Simulation summary

With r2SCAN, harmonic, we obtain for CuSn2As3 (Cc, #9) a top of the phonon spectrum by r2SCAN of 236 cm⁻¹, a lowest phonon among the waves that double the cell (negative if imaginary) by r2SCAN of 39 cm⁻¹, a ratio of the lowest phonon gap's upper edge to its lower (1 if there is no gap) by r2SCAN of 1, a root-mean-square displacement of Sn along one axis at 0 K by r2SCAN of 0.0394 Å, a mean frequency of Sn's vibrations by r2SCAN of 129 cm⁻¹ and a mean force constant of Sn by r2SCAN of 150 N/m.

With r2SCAN, harmonic, we obtain for Ag6(TeO6)(O2) (R-3, #148) a top of the phonon spectrum by r2SCAN of 1000 cm⁻¹, a lowest phonon among the waves that double the cell (negative if imaginary) by r2SCAN of 23 cm⁻¹, a ratio of the lowest phonon gap's upper edge to its lower (1 if there is no gap) by r2SCAN of 1.02, a mean frequency of Ag's vibrations by r2SCAN of 90 cm⁻¹ and a mean force constant of Ag by r2SCAN of 84 N/m.

Calculations on SrMg4Ge2 (P4_2/mnm, #136) with r2SCAN, harmonic yield a top of the phonon spectrum by r2SCAN of 294 cm⁻¹, a lowest phonon among the waves that double the cell (negative if imaginary) by r2SCAN of 54 cm⁻¹, a ratio of the lowest phonon gap's upper edge to its lower (1 if there is no gap) by r2SCAN of 1, a root-mean-square displacement of Ge along one axis at 0 K by r2SCAN of 0.0459 Å, a mean frequency of Ge's vibrations by r2SCAN of 126 cm⁻¹ and a mean force constant of Ge by r2SCAN of 78 N/m.